First-principles data

PdCoO2(01-12) on a Cr2AlC(10-10) substrate by r2SCAN+rVV10 → W_sep 2.49 J m⁻², smallest cross-interface atomic separation 1.89 angstrom, contact potential difference V_CPD 0.586 eV
P63/mmc RhTe(10-10) on P63/mmc PdTe(10-10) by r2SCAN+rVV10 → W_sep 1.52 J m⁻², smallest cross-interface atomic separation 2.71 angstrom, contact potential difference V_CPD -0.177 eV
orthorhombic BaTiO3(100) on a KHgF3(100) substrate by r2SCAN+rVV10 → W_sep 1.50 J m⁻², smallest cross-interface atomic separation 1.89 angstrom, interface dipole 0.427 eV
Ru(0001) on ZnO(10−10) (wurtzite structure) by r2SCAN+rVV10 (remark: this method failed a lab check: a work of adhesion's change between two substrates) → W_sep 1.95 J m⁻², work of adhesion (capped at twice the metal surface energy) 1.95 J m⁻², wetting angle 114 degrees
LuPd(110) on a Lu2O3(110) substrate by r2SCAN+rVV10 (remark: this method failed a lab check: work of separation) → W_sep 1.80 J m⁻²
MnO2(101) on a SrAu2O4(110) substrate by r2SCAN+rVV10 → W_sep 2.12 J m⁻², smallest cross-interface atomic separation 1.85 angstrom, interface dipole 1.37 eV
GeSb2Te4(0001) on a BaTe(100) substrate by r2SCAN+rVV10 → W_sep 0.36 J m⁻², smallest cross-interface atomic separation 3.74 angstrom, interface dipole 0.40 eV
tetragonal YSi2(001) on a Sb2Se3(100) substrate by r2SCAN+rVV10 (remark: this method failed a lab check: work of separation) → W_sep 0.649 J m⁻²
RbDyS2(10-14) on a BaMg2As2(0001) substrate by r2SCAN+rVV10 → W_sep 0.760 J m⁻², smallest cross-interface atomic separation 2.50 angstrom, interface dipole -0.621 eV
P63mc CdS(10-10) on P21/c TaON(11-1) by r2SCAN+rVV10 → W_sep 0.820 J m⁻², smallest cross-interface atomic separation 2.32 angstrom, interface dipole 0.251 eV
ZrAl3(001) on a Ni(100) substrate by r2SCAN+rVV10 → W_sep 4.83 J m⁻², smallest cross-interface atomic separation 2.32 angstrom, contact potential difference V_CPD -0.87 eV
P63/mmc WS2(0001) on F-43m InSb(111)A by r2SCAN+rVV10 → W_sep 0.33 J m⁻², smallest cross-interface atomic separation 3.33 angstrom
ZnP2(001) on a hexagonal BN(0001) substrate by r2SCAN+rVV10 → W_sep 0.28 J m⁻², smallest cross-interface atomic separation 3.24 angstrom, interface dipole 0.34 eV
MgO(001) (rock salt structure)–Ta(110) interface by r2SCAN+rVV10 (remark: this method failed a lab check: a work of adhesion's change between two substrates) → W_sep 0.920 J m⁻², work of adhesion (capped at twice the metal surface energy) 0.923 J m⁻², wetting angle 133 degrees
Ti3InN(111) on an AlN(0001)A substrate, fit 2 by r2SCAN+rVV10 (remark: this method failed a lab check: work of separation) → W_sep 4.55 J m⁻²
ScF3(100) on a Cu2HgGeS4(001) substrate by r2SCAN+rVV10 → W_sep 0.39 J m⁻², smallest cross-interface atomic separation 2.29 angstrom, interface dipole 0.33 eV
Fm-3m LiCl(100) on P21/m Zn3Mo2O9(10-2) by r2SCAN+rVV10 → W_sep 0.416 J m⁻², smallest cross-interface atomic separation 2.00 angstrom, interface dipole -0.581 eV
NaI(100) on a hexagonal GaN(10-10) substrate by r2SCAN+rVV10 → W_sep 0.438 J m⁻², smallest cross-interface atomic separation 2.41 angstrom, interface dipole -0.421 eV
Ir(110) on a trigonal La2O3(0001) substrate by r2SCAN+rVV10 (remark: this method failed a lab check: work of separation) → W_sep 1.76 J m⁻²
TiSi-terminated Ti5Si3(10−11) (Mn5Si3 structure)–Na(110) interface by r2SCAN+rVV10 → W_sep 1.23 J m⁻², work of adhesion (capped at twice the metal surface energy) 0.53 J m⁻², wetting angle 0 degrees, interfacial distance 1.79 angstrom
Pnma HfSi(001) on Pnma GeSe(100) by r2SCAN+rVV10 (remark: this method failed a lab check: work of separation) → W_sep 1.48 J m⁻²
Sc2Si2O7(010) on a K2S3(110) substrate by r2SCAN+rVV10 → W_sep 0.67 J m⁻², smallest cross-interface atomic separation 2.53 angstrom, interface dipole 0.22 eV
AlN(10-10) on a BaHBr(001) substrate by r2SCAN+rVV10 → W_sep 0.440 J m⁻², smallest cross-interface atomic separation 2.57 angstrom, interface dipole 0.468 eV
Mg2Si(111) on a WO3(001) substrate by r2SCAN+rVV10 → W_sep 1.45 J m⁻², smallest cross-interface atomic separation 1.73 angstrom